* ordered Sc0.125Ga0.875N [#8]: DFT (r2SCAN) B/G ratio 1.97, speed of sound (longitudinal) 7.42 km s⁻¹, sound velocity v_T (shear mode) 4.08 km s⁻¹, average speed of sound 4.55 km s⁻¹, Debye temperature (Θ_D) 596 K, minimum lattice thermal conductivity 1.7 W m⁻¹ K⁻¹
* Ir5 Rh1 Sc6 [#65]: DFT (r2SCAN) (remark: metallic, and in good metals electrons carry most of the heat) B/G ratio 2.39, speed of sound (longitudinal) 4.95 km s⁻¹, sound velocity v_T (shear mode) 2.57 km s⁻¹, average speed of sound 2.87 km s⁻¹, Debye temperature (Θ_D) 335 K, minimum lattice thermal conductivity 0.86 W m⁻¹ K⁻¹
* Ag2 Sr3 Zn4 [#12]: DFT (r2SCAN) (remark: metallic, and in good metals electrons carry most of the heat) B/G ratio 2.96, speed of sound (longitudinal) 3.29 km s⁻¹, sound velocity v_T (shear mode) 1.59 km s⁻¹, average speed of sound 1.79 km s⁻¹, Debye temperature (Θ_D) 180 K, minimum lattice thermal conductivity 0.41 W m⁻¹ K⁻¹
* Mg5Rh4Pd [P4/mmm]: DFT (r2SCAN) (remark: metallic, and in good metals electrons carry most of the heat) B/G ratio 1.95, speed of sound (longitudinal) 5.40 km s⁻¹, sound velocity v_T (shear mode) 2.98 km s⁻¹, average speed of sound 3.32 km s⁻¹, Debye temperature (Θ_D) 401 K, minimum lattice thermal conductivity 1.0 W m⁻¹ K⁻¹